Simulation summary

[r2SCAN+rVV10] 1T-MoTe2: lowest optical phonon frequency at Γ (imaginary shown as negative) = 114.3 cm^-1
[DFT-r2SCAN] SrZnO2 [Pnma], evaluated at temperature T = 300 K: median mean free path of heat carriers = 25 nm, median speed of heat-carrying phonons = 2.8 km s⁻¹, median lifetime of heat-carrying phonons = 7.3 ps
[DFT-r2SCAN] Sc5Zn2Bi [I4/mcm]: shear modulus of elasticity = 43.2 GPa, modulus of elasticity = 108 GPa, Poisson's coefficient ν = 0.25, mass density = 5.40 g cm⁻³, bulk modulus B = 72.5 GPa, elastic anisotropy (universal index) = 0.64
[r2SCAN+rVV10] IrBrF2 [C2/m]: calculated minimum direct band gap = 1.52 eV, calculated band gap in the presence of spin-orbit coupling = 1.42 eV
[r2SCAN+DMFT at 600 K with a fixed double counting] CoPd2Te2 [C2], double counting: fixed, bands: r2scan, kelvin: 600: percentage of magnetic-ion-derived states at the poorer edge of the DMFT gap Eg, reported as 0 if Eg is zero or set by a wide band = 0.00 %
[r2SCAN+U+rVV10] C2H14F2Fe2N2O10S2 [P-1]: carbon 2p occupation number per atom = 2.8, barycentre of the filled part of the C 2p band referenced to the valence band edge Ev = -6.65 eV, oxygen 2p occupation number per atom = 5.0, barycentre of the filled part of the O 2p band referenced to the valence band edge Ev = -5.05 eV, sulfur 3p occupation number per atom = 1.2, barycentre of the filled part of the S 3p band referenced to the valence band edge Ev = -8.03 eV
[DFT-r2SCAN] CrCoRu [P21/m]: incompressibility = 167 GPa
[DFT-r2SCAN] Y3AuO6 [P-1]: average volume per atom = 13.6 Å3/atom
[r2SCAN with HSE06 band edges] BiZn2VO6 [P-1], aluminum atom occupying a zinc lattice site (Al(Zn)), most favourable growth environment for this defect, position 2i, (x, y, z) = (0.28, 0.91, 0.59) (remark: further charges may be stable): E_form at the VBM (q = +1) = -1.88 eV
[DFT-r2SCAN] Fr2KAm2Si4O14 [Cmmm]: μ_Am = 4.25 μB
[DFT-HSE06] ilmenite-type ZnSnO3, -3% uniaxial deformation along [0001], cell otherwise fixed: average nearest-neighbour interatomic distance = 2.022 angstrom, shortest bond length from O to its first coordination sphere = 2.021 angstrom, distance from oxygen to the furthest atom in its first coordination sphere = 2.270 angstrom
[vdW-DF-cx] Pt3Se4 [R-3m]: average volume per atom = 19.6 Å3/atom
[r2SCAN+U] Sr5La5CuNi4O20 [P1]: average QTAIM charge of Sr = 1.59 e, average QTAIM charge of La = 2.11 e, average QTAIM charge of Cu = 1.31 e, average QTAIM charge of Ni = 1.42 e, average QTAIM charge of O = -1.27 e
[r2SCAN+U] CsTl2UCl6 [R3]: energy above the convex hull = 43 meV/atom, mass density = 4.31 g cm⁻³
[DFT-HSE06] SrCePt2As2 [P-3m1]: calculated VBM–CBM gap = 0.00 eV
[DFT-r2SCAN] NbO2 [P2/c]: plasma frequency = 1.53 eV, root-mean-square Fermi velocity = 2.56 ×10⁵ m/s, interconnect figure of merit ρλ = 55.9 ×10⁻¹⁶ Ω m², minimum unscreened plasma frequency = 1.27 eV, plasma frequency along the direction where it is highest = 1.88 eV, ρ × λ (best axis) = 38.8 ×10⁻¹⁶ Ω m²